First-principles data

Formula; Symmetry; Functional; Remark; Result; observed
amorphous Si0.4Al0.31Hf0.29O1.21N0.42; -; r2SCAN+rVV10; a learned potential made the glass; density 4.91 g/cc; -
amorphous As39Ga9Se30.2Te21.8; -; a learned potential; -; "density 4.793 g/cc; atomic density 33.112 atoms/nm³; MCN 2.652"; -
CuGe2Sb2; P3; r2SCAN+rVV10; -; "density 6.28 g/cc; formation energy ΔEcp relative to the most competing phases 49 meV atom⁻¹; cohesive energy 3.52 eV atom⁻¹; electronic DOS g(EF) 0.15 per eV per atom"; -
VTi2Sc5NaN9; P3m1; r²SCAN; -; "density 4.44 g/cc; formation energy ΔEcp relative to the most competing phases 20 meV atom⁻¹; cohesive energy 6.19 eV atom⁻¹; electronic DOS g(EF) 0.07 per eV per atom"; -
Ni2Fe10O21Se2; R32; r2SCAN+U+rVV10; -; "density 5.10 g/cc; formation energy ΔEcp relative to the most competing phases 18 meV atom⁻¹"; -
In8Ag2As7Te3; Cm; r²SCAN; -; "density 5.67 g/cc; formation energy ΔEcp relative to the most competing phases 37 meV atom⁻¹; cohesive energy 2.92 eV atom⁻¹; electronic DOS g(EF) 0.20 per eV per atom"; -
c-TiS2; -; r²SCAN; -; "density 3.153 g/cc; average nearest-neighbor distance 2.427 angstrom; unit-cell edge length a 9.809 angstrom; average distance d_avg from Ti to the 6 nearest atoms 2.427 angstrom"; TiS2 (P-3m1): density = 3.22 g/cm³ (293 K)
ThCr2Si2-type KNi2Se2; I4/mmm; r²SCAN; -; "density 5.18 g/cc; formation energy ΔEcp relative to the most competing phases 39 meV atom⁻¹; cohesive energy 3.67 eV atom⁻¹; electronic DOS g(EF) 0.55 per eV per atom"; -